Simulation summary

formula; symmetry; method; result
PbMg(BO3)2; R-3, #148; DFT-r2SCAN; "lead electric field gradient (V_zz) -5.74 ×10²¹ V/m²; Pb quadrupolar asymmetry parameter η_Q 0.00; magnesium electric field gradient (V_zz) -0.56 ×10²¹ V/m²; Mg quadrupolar asymmetry parameter η_Q 0.00; Mg NQCC (absolute value) 2.69 MHz; highest Mg NQR frequency 0.807 MHz"
KNpO3; Pnma; r2SCAN+U; "potassium electric field gradient (V_zz) 0.38 ×10²¹ V/m²; K quadrupolar asymmetry parameter η_Q 0.82; K NQCC (absolute value) 0.547 MHz; highest K NQR frequency 0.303 MHz"
CaLaRu2Si2; P4mm, #99; DFT-r2SCAN; "calcium electric field gradient (V_zz) -0.93 ×10²¹ V/m²; Ca quadrupolar asymmetry parameter η_Q 0.00; Ca NQCC (absolute value) 0.919 MHz; highest Ca NQR frequency 0.197 MHz; lanthanum electric field gradient (V_zz) -5.55 ×10²¹ V/m²; La quadrupolar asymmetry parameter η_Q 0.00"
Hf2Ni2Rh4C; I4/mmm, #139; DFT-r2SCAN; "hafnium electric field gradient (V_zz) -3.82 ×10²¹ V/m²; Hf quadrupolar asymmetry parameter η_Q 0.00; Hf NQCC (absolute value) 311 MHz; highest Hf NQR frequency 66.7 MHz; nickel electric field gradient (V_zz) 2.19 ×10²¹ V/m²; Ni quadrupolar asymmetry parameter η_Q 0.00"
Ce3Cr2N6; I4/mmm; DFT-r2SCAN; "chromium electric field gradient (V_zz) 6.37 ×10²¹ V/m²; Cr quadrupolar asymmetry parameter η_Q 0.06; Cr NQCC (absolute value) 23.1 MHz; highest Cr NQR frequency 11.6 MHz"
RbCdSbBr6; P312, #149; r2SCAN+rVV10; "antimony electric field gradient (V_zz) -0.30 ×10²¹ V/m²; Sb quadrupolar asymmetry parameter η_Q 0.00; Sb NQCC (absolute value) 3.93 MHz; highest Sb NQR frequency 1.18 MHz; bromine electric field gradient (V_zz) -20.0 ×10²¹ V/m²; Br quadrupolar asymmetry parameter η_Q 0.85"
ErCuW2O8; P2/c, #13; DFT-r2SCAN; "copper electric field gradient (V_zz) 2.21 ×10²¹ V/m²; Cu quadrupolar asymmetry parameter η_Q 0.74; Cu NQCC (absolute value) 11.8 MHz; highest Cu NQR frequency 6.40 MHz; tungsten electric field gradient (V_zz) 21.5 ×10²¹ V/m²; W quadrupolar asymmetry parameter η_Q 0.89"
La2Ir3GaGe4; P-4m2, #115; DFT-r2SCAN; "lanthanum electric field gradient (V_zz) -4.78 ×10²¹ V/m²; La quadrupolar asymmetry parameter η_Q 0.94; La NQCC (absolute value) 23.8 MHz; highest La NQR frequency 4.62 MHz; gallium electric field gradient (V_zz) -5.74 ×10²¹ V/m²; Ga quadrupolar asymmetry parameter η_Q 0.00"
ScMgSb; P4/nmm, #129; DFT-r2SCAN; "scandium electric field gradient (V_zz) 0.83 ×10²¹ V/m²; Sc quadrupolar asymmetry parameter η_Q 0.00; Sc NQCC (absolute value) 4.39 MHz; highest Sc NQR frequency 0.941 MHz; magnesium electric field gradient (V_zz) -1.76 ×10²¹ V/m²; Mg quadrupolar asymmetry parameter η_Q 0.00"
CaMgPt2Al2; P-3m1, #164; DFT-r2SCAN; "calcium electric field gradient (V_zz) -1.60 ×10²¹ V/m²; Ca quadrupolar asymmetry parameter η_Q 0.00; Ca NQCC (absolute value) 1.58 MHz; highest Ca NQR frequency 0.338 MHz; magnesium electric field gradient (V_zz) 0.67 ×10²¹ V/m²; Mg quadrupolar asymmetry parameter η_Q 0.00"
MnZr2N3; Immm, #71; DFT-r2SCAN; "manganese electric field gradient (V_zz) -7.55 ×10²¹ V/m²; Mn quadrupolar asymmetry parameter η_Q 0.36; Mn NQCC (absolute value) 60.2 MHz; highest Mn NQR frequency 17.6 MHz; zirconium electric field gradient (V_zz) -5.27 ×10²¹ V/m²; Zr quadrupolar asymmetry parameter η_Q 0.15"
YHBrCl; R3m, #160; r2SCAN+rVV10; "bromine electric field gradient (V_zz) 4.91 ×10²¹ V/m²; Br quadrupolar asymmetry parameter η_Q 0.00; Br NQCC (absolute value) 36.6 MHz; highest Br NQR frequency 18.3 MHz; chlorine electric field gradient (V_zz) 0.45 ×10²¹ V/m²; Cl quadrupolar asymmetry parameter η_Q 0.00"
ordered Ba0.2Ca0.8; R-3m, #166; DFT-r2SCAN; "barium electric field gradient (V_zz) -13.1 ×10²¹ V/m²; Ba quadrupolar asymmetry parameter η_Q 0.00; Ba NQCC (absolute value) 75.0 MHz; highest Ba NQR frequency 37.5 MHz"
Pd6Zn5In; Cmmm, #65; DFT-r2SCAN; "indium electric field gradient (V_zz) -6.72 ×10²¹ V/m²; In quadrupolar asymmetry parameter η_Q 0.16; In NQCC (absolute value) 125 MHz; highest In NQR frequency 20.9 MHz"
YPtZn2Al; Imm2, #44; DFT-r2SCAN; "yttrium electric field gradient (V_zz) 7.54 ×10²¹ V/m²; Y quadrupolar asymmetry parameter η_Q 0.02; aluminum electric field gradient (V_zz) -1.25 ×10²¹ V/m²; Al quadrupolar asymmetry parameter η_Q 0.70; Al NQCC (absolute value) 4.43 MHz; highest Al NQR frequency 1.23 MHz"
ScZr2Si2; P4/mbm, #127; DFT-r2SCAN; "scandium electric field gradient (V_zz) 1.23 ×10²¹ V/m²; Sc quadrupolar asymmetry parameter η_Q 0.00; Sc NQCC (absolute value) 6.53 MHz; highest Sc NQR frequency 1.40 MHz; zirconium electric field gradient (V_zz) 4.23 ×10²¹ V/m²; Zr quadrupolar asymmetry parameter η_Q 0.19"